We ran DFT (r2SCAN) on GaCo₂Ta₂Sb in No. 122 (at 600 K) and found that its third- to second-order force ratio F_3/F_2 in percent at classical thermal displacements is 16, its percentage share of four-phonon interactions in the scattering of heat-conducting phonons is 4 and its coherences' conductivity κ_C as a percentage of total lattice thermal conductivity is 3. We ran r2SCAN+U on Mn₅Sr₅O₁₃ in No. 83 (at 300 K) and found that its third- to second-order force ratio F_3/F_2 in percent at classical thermal displacements is 16, its percentage share of four-phonon interactions in the scattering of heat-conducting phonons is 6 and its coherences' conductivity κ_C as a percentage of total lattice thermal conductivity is 14. When Sr2YbTaO6 in P21/c (at 300 K) is calculated with DFT (r2SCAN), the third- to second-order force ratio F_3/F_2 in percent at classical thermal displacements is 16, the percentage share of four-phonon interactions in the scattering of heat-conducting phonons is 8 and the coherences' conductivity κ_C as a percentage of total lattice thermal conductivity is 13. When BeZnS₂ in No. 122 (at 300 K) is calculated with DFT (r2SCAN), the third- to second-order force ratio F_3/F_2 in percent at classical thermal displacements is 17, the percentage share of four-phonon interactions in the scattering of heat-conducting phonons is 7 and the coherences' conductivity κ_C as a percentage of total lattice thermal conductivity is 1. When HfLa₂CaO₆ in No. 14 (at 300 K) is calculated with DFT (r2SCAN), the third- to second-order force ratio F_3/F_2 in percent at classical thermal displacements is 15, the percentage share of four-phonon interactions in the scattering of heat-conducting phonons is 17 and the coherences' conductivity κ_C as a percentage of total lattice thermal conductivity is 19. We ran r2SCAN+U on Ni₃Li₂AsO₈ in No. 148 (at 600 K) and found that its third- to second-order force ratio F_3/F_2 in percent at classical thermal displacements is 19, its percentage share of four-phonon interactions in the scattering of heat-conducting phonons is 5 and its coherences' conductivity κ_C as a percentage of total lattice thermal conductivity is 6. We ran r2SCAN+rVV10 on Ba₃TeSe₂ in No. 164 (at 600 K) and found that its third- to second-order force ratio F_3/F_2 in percent at classical thermal displacements is 29, its percentage share of four-phonon interactions in the scattering of heat-conducting phonons is 23 and its coherences' conductivity κ_C as a percentage of total lattice thermal conductivity is 6. We ran DFT (r2SCAN) on KSi in P-43n (at 300 K) and found that its third- to second-order force ratio F_3/F_2 in percent at classical thermal displacements is 23, its percentage share of four-phonon interactions in the scattering of heat-conducting phonons is 6 and its coherences' conductivity κ_C as a percentage of total lattice thermal conductivity is 38. When In₂ZnTeSe₃ in No. 1 (at 600 K) is calculated with r2SCAN+rVV10, the third- to second-order force ratio F_3/F_2 in percent at classical thermal displacements is 28, the percentage share of four-phonon interactions in the scattering of heat-conducting phonons is 18 and the coherences' conductivity κ_C as a percentage of total lattice thermal conductivity is 4. When NbScMg₂O₆ in No. 146 (at 600 K) is calculated with DFT (r2SCAN), the third- to second-order force ratio F_3/F_2 in percent at classical thermal displacements is 21, the percentage share of four-phonon interactions in the scattering of heat-conducting phonons is 7 and the coherences' conductivity κ_C as a percentage of total lattice thermal conductivity is 17. When LaBiO3 in R-3 (at 300 K) is calculated with DFT (r2SCAN), the third- to second-order force ratio F_3/F_2 in percent at classical thermal displacements is 17, the percentage share of four-phonon interactions in the scattering of heat-conducting phonons is 10 and the coherences' conductivity κ_C as a percentage of total lattice thermal conductivity is 22. When PbB₄O₇ in No. 31 (at 600 K) is calculated with DFT (r2SCAN), the third- to second-order force ratio F_3/F_2 in percent at classical thermal displacements is 14, the percentage share of four-phonon interactions in the scattering of heat-conducting phonons is 13 and the coherences' conductivity κ_C as a percentage of total lattice thermal conductivity is 20. We ran DFT (r2SCAN) on Al₃Mo in No. 12 (at 600 K) and found that its third- to second-order force ratio F_3/F_2 in percent at classical thermal displacements is 17, its percentage share of four-phonon interactions in the scattering of heat-conducting phonons is 6 and its coherences' conductivity κ_C as a percentage of total lattice thermal conductivity is 10. When Sn₃P₄O₁₄ in No. 14 (at 600 K) is calculated with DFT (r2SCAN), the third- to second-order force ratio F_3/F_2 in percent at classical thermal displacements is 19, the percentage share of four-phonon interactions in the scattering of heat-conducting phonons is 28 and the coherences' conductivity κ_C as a percentage of total lattice thermal conductivity is 47. We ran DFT (r2SCAN) on ScLaTeO₆ in No. 163 (at 300 K) and found that its third- to second-order force ratio F_3/F_2 in percent at classical thermal displacements is 14, its percentage share of four-phonon interactions in the scattering of heat-conducting phonons is 4 and its coherences' conductivity κ_C as a percentage of total lattice thermal conductivity is 5. When defect chalcopyrite Ga₂HgTe₄ in No. 82 (at 300 K) is calculated with r2SCAN+rVV10, the third- to second-order force ratio F_3/F_2 in percent at classical thermal displacements is 20, the percentage share of four-phonon interactions in the scattering of heat-conducting phonons is 14 and the coherences' conductivity κ_C as a percentage of total lattice thermal conductivity is 2. We ran r2SCAN+rVV10 on TeS2 in C2 (at 300 K) and found that its third- to second-order force ratio F_3/F_2 in percent at classical thermal displacements is 20, its percentage share of four-phonon interactions in the scattering of heat-conducting phonons is 11 and its coherences' conductivity κ_C as a percentage of total lattice thermal conductivity is 2. When CaAs2O6 in P63/mcm (at 300 K) is calculated with DFT (r2SCAN), the third- to second-order force ratio F_3/F_2 in percent at classical thermal displacements is 11, the percentage share of four-phonon interactions in the scattering of heat-conducting phonons is 3 and the coherences' conductivity κ_C as a percentage of total lattice thermal conductivity is 3. We ran DFT (r2SCAN) on ScY₃O₆ in No. 148 (at 600 K) and found that its third- to second-order force ratio F_3/F_2 in percent at classical thermal displacements is 19, its percentage share of four-phonon interactions in the scattering of heat-conducting phonons is 4 and its coherences' conductivity κ_C as a percentage of total lattice thermal conductivity is 12. We ran DFT (r2SCAN) on SnO₂ in No. 60 (at 600 K) and found that its third- to second-order force ratio F_3/F_2 in percent at classical thermal displacements is 18, its percentage share of four-phonon interactions in the scattering of heat-conducting phonons is 5 and its coherences' conductivity κ_C as a percentage of total lattice thermal conductivity is 9. We ran r2SCAN+rVV10 on Sr₃Si₂P₄ in No. 15 (at 600 K) and found that its third- to second-order force ratio F_3/F_2 in percent at classical thermal displacements is 26, its percentage share of four-phonon interactions in the scattering of heat-conducting phonons is 13 and its coherences' conductivity κ_C as a percentage of total lattice thermal conductivity is 12. When half-Heusler CoTiAs (at 600 K) is calculated with DFT (r2SCAN), the third- to second-order force ratio F_3/F_2 in percent at classical thermal displacements is 17, the percentage share of four-phonon interactions in the scattering of heat-conducting phonons is 11 and the coherences' conductivity κ_C as a percentage of total lattice thermal conductivity is 1. When Ba2MnNbO6 in C2/c (at 600 K) is calculated with r2SCAN+U, the third- to second-order force ratio F_3/F_2 in percent at classical thermal displacements is 21, the percentage share of four-phonon interactions in the scattering of heat-conducting phonons is 8 and the coherences' conductivity κ_C as a percentage of total lattice thermal conductivity is 23. When TiMn₂O₆ in No. 162 (at 600 K) is calculated with r2SCAN+U, the third- to second-order force ratio F_3/F_2 in percent at classical thermal displacements is 18, the percentage share of four-phonon interactions in the scattering of heat-conducting phonons is 10 and the coherences' conductivity κ_C as a percentage of total lattice thermal conductivity is 8.